1. CuFeAlO₄ (space group C222₁, No. 20): r²SCAN+U maximum integrated spin magnetization within an atomic sphere 3.97 μB, mean spin splitting ⟨ΔE_s⟩ of the filled bands (topmost 1 eV) 0.021 eV, avg. spin splitting (CBM to CBM + 1 eV) 0.002 eV
2. Ga₃AlN₄ (space group P4̄3m, No. 215), substitutional Si impurity at the Al site: r²SCAN with HSE06 band edges (0/+1) level relative to the valence band maximum 3.59 eV, (0/+1) level's depth below the conduction band minimum 0.04 eV
3. AgPbP (space group R3m): r²SCANh theoretical lowest direct band-gap energy E_dir 1.143 eV
4. La₂CF (space group R3m, No. 160): DFT (r2SCAN) CIE 1976 lightness 61, color coordinate a* 6, CIELAB b* -10, metric chroma C*_ab 12
5. 3R-gallium selenide: r²SCAN+rVV10 E above hull 0.0 meV per atom, crystal binding energy relative to isolated atoms 3.54 eV atom⁻¹, calculated density 5.04 g/cm^3 [experiment: GaSe (hexagonal): density = 5.03 g/cm³ (300 K)]
6. Fe₃Co₂Ni₃ (space group Immm, No. 71): DFT (r2SCAN) σ_abs/V for a small spherical nanoparticle in water at λ = 400–700 nm 13 μm²/μm³, σ_abs/V for a small spherical nanoparticle in water at λ = 700–1350 nm 4.7 μm²/μm³
7. Cs₂KNaS₂ (space group Ibam, No. 72): r²SCAN+rVV10 shifted to the HSE06 gap zero-frequency electronic refractive index 1.90, high-frequency dielectric constant 3.62, n at 589 nm 1.98, long-wavelength Δn 0.028, double refraction for 589 nm light 0.030, Abbe coefficient 16
8. DyOsB₄ (space group Pbam, No. 55): DFT (r2SCAN) elastic modulus c11 525 GPa, elastic modulus c12 112 GPa, elastic modulus c13 120 GPa, elastic modulus c22 523 GPa, elastic modulus c23 121 GPa, elastic modulus c33 478 GPa
9. Sr₂NiSi₃ (space group Fmmm, No. 69): DFT (r2SCAN) nearest-neighbour Ni–Si distance 2.26 Å, nearest-neighbour Sr–Si distance 3.28 Å
10. Rb2InNpCl6 (space group P21/c): r²SCAN+U J_s 0.13 T
11. K₂PbZr₃O₈ (space group R3m, No. 160): r²SCAN shifted to the HSE06 gap threshold energy for direct absorption of 1 per micrometer 5.11 eV, theoretical absorption onset energy minus bandgap 0.33 eV, threshold energy for direct absorption of 10 per micrometer 5.24 eV, 589 nm absorption coefficient due to k-conserving transitions 0.00 per μm, theoretical maximum power conversion efficiency of a 0.5 μm thick solar cell from direct absorption 0.0 %
12. Ba4SbTe2Br (space group I4/mmm): MS1 volume per atom 43.8 Å^3/atom
13. SrCu2Zn10 (space group Fmmm): DFT (r2SCAN) NN Cu–Cu separation 2.48 Å, NN Zn–Zn separation 2.48 Å, nearest-neighbour Cu–Zn distance 2.52 Å, nearest-neighbour Sr–Zn distance 3.18 Å
14. NbNiGe (space group F4̄3m, No. 216): hybrid DFT (HSE06) N(E) within ~0.2 eV of E_F 0.607 states/eV per atom, mean carrier speed at the Fermi energy 4.296 10⁵ m/s
15. Sn₄PbSeTe₄ (space group Cm, No. 8): hybrid DFT (HSE06) volume per atom 32.1 Å^3/atom
16. Cu₂ZnGeTeS₃ (space group Cm, No. 8), T = 300 K: DFT (r2SCAN) 100 × F_cubic/F_harmonic at classical thermal displacements 21, Γ_4ph as a percentage of Γ_total for heat-carrying phonons 14, tunnelling contribution as a percentage of thermal conductivity 2
17. NiFeO₃ (space group R3, No. 146): r²SCAN+U E above hull 93 meV per atom, calculated density 5.57 g/cm^3
18. Cu₈In(100) slab (space group I4/mmm, No. 139), d_slab = 3.9 Å: r²SCAN+D3(BJ) N(E) within ~0.2 eV of E_F 0.335 states/eV per atom
19. Cu₁₄ZnAl (space group Amm2, No. 38): DFT (r2SCAN) plasma frequency ω_p 7.31 eV, RMS Fermi velocity 8.98 ×10⁵ m/s, interconnect figure of merit ρλ 8.89 ×10⁻¹⁶ Ω m², lowest plasma frequency ω_p 7.26 eV, max. plasma freq. 7.38 eV, product of resistivity and electron mean free path along the most favourable axis 8.64 ×10⁻¹⁶ Ω m²
20. Ba₂SnSbP (space group P2₁/m, No. 11): r²SCAN+rVV10 (remark: elastically unstable) elastic modulus c44 3.6 GPa, elastic modulus c55 9.3 GPa, elastic modulus c66 6.7 GPa, elastic modulus c15 -5.8 GPa, elastic modulus c25 2.3 GPa, elastic modulus c35 6.1 GPa
21. CdHgTe₂ (space group P3m1, No. 156), neutral vacancy on the Te sublattice (site 2 of 6), cell size N_atoms = 36: DFT (r2SCAN) theoretical largest E_g near the Fermi energy 0.357 eV, theoretical E_LUMO − E_HOMO 0.357 eV
22. W₃Te₂Se₄ (space group P6̄m2, No. 187), substitutional N impurity at the Se site, 2g site at (0, 0, 0.41), under growth conditions most favorable to the defect: r²SCAN+rVV10 with HSE06 band edges ΔH_f (E_F = E_VBM + E_g/2) 1.22 eV
23. CdO (cadmium oxide) (space group P6₃/mmc, No. 194): r²SCAN shifted to the HSE06 gap theoretical absorption onset energy minus bandgap 0.30 eV, threshold energy for direct absorption of 10 per micrometer 2.49 eV, 589 nm absorption coefficient due to k-conserving transitions 7.5 per μm, theoretical maximum power conversion efficiency of a 0.5 μm thick solar cell from direct absorption 24.0 %
24. Sr₂Rh₄GaGe₃ (space group P4̄m2, No. 115): DFT (r2SCAN) theoretical band gap E_g 0.00 eV
25. Ti₃SnO₈ (space group Immm, No. 71), recoil-free γ-ray resonance absorption by tin-119: DFT (r2SCAN) Sn IS vs. CaSnO₃ or SnO₂ 0.04 mm/s, ΔE_Q(Sn) -0.32 mm/s, V_zz(Sn) 3.62 ×10²¹ V/m², EFG asymmetry parameter η at the Sn site 0.67
26. Zr₃Al(112) slab (space group I4/mmm, No. 139): DFT (r2SCAN) WF 4.14 eV
27. CaPd4Au8 (space group I4/mmm): DFT (r2SCAN) interband ε_2 at 0.5 eV 92, interband ε_2 at 0.75 eV 53, interband ε_2 at 1 eV 28, interband ε_2 at 1.25 eV 20, interband ε_2 at 1.5 eV 17, interband ε_2 at 2 eV 14
28. CaZnF₅ (space group C2/c, No. 15): DFT (r2SCAN) (remark: has imaginary modes; may be too low, without LO-TO splitting) ω_max 584 1/cm
29. WTaN₂ (space group P3m1, No. 156): vdW-DF-cx N(E) within ~0.2 eV of E_F 0.790 states/eV per atom, mean carrier speed at the Fermi energy 2.671 10⁵ m/s
30. Ca2Pb (space group Pnma): DFT (LDA) (remark: doubtful: it relaxed to a cell whose proportions differ from the given one's by over 8%) volume per atom 29.5 Å^3/atom
31. ZnSnSb2 (space group I-42d), neutral Sn vacancy, Sn-rich: r²SCAN+rVV10 (remark: ends as Sb on Sn's site beside a vacancy of Sb) net moment change 0.0 μB
32. MnPO₃F·2H₂O (space group P1̄, No. 2): hybrid DFT (HSE06) high-frequency dielectric constant 2.46, index of refraction 1.57, linear birefringence 0.062, electronic zero-frequency reflectivity R(0) 0.049, high-frequency polarizability α_∞ 8.65 Å³ per formula unit